Calculated properties

## antifluorite sodium selenide
r²SCANh results
calculated least direct gap: 3.18 eV

## Li2S2O7 in Pnma
r²SCAN results
calculated least direct gap: 6.57 eV

## (C<sub>6</sub>H<sub>8</sub>N<sub>4</sub>)I<sub>2</sub> in #12
HSE results
calculated least direct gap: 3.83 eV
calculated band gap with spin-orbit coupling: 3.53 eV
calculated least direct gap with spin-orbit coupling: 3.59 eV

## tetragonal zircon BiVO4 in I41/amd
r²SCAN results
calculated least direct gap: 2.86 eV

## CaPdP in #26
HSE results
calculated least direct gap: 0.50 eV
calculated band gap with spin-orbit coupling: 0.41 eV
calculated least direct gap with spin-orbit coupling: 0.45 eV

## C<sub>16</sub>H<sub>23</sub>NO<sub>8</sub> in #1
r²SCAN+rVV10 results
calculated least direct gap: 2.73 eV

## CaNbO3 in P-1
HSE results
calculated least direct gap: 1.88 eV
calculated band gap with spin-orbit coupling: 1.88 eV

## K<sub>3</sub>Ta<sub>2</sub>AsSe<sub>11</sub> in #9
HSE results
calculated least direct gap: 2.02 eV
calculated band gap with spin-orbit coupling: 1.93 eV
calculated least direct gap with spin-orbit coupling: 1.97 eV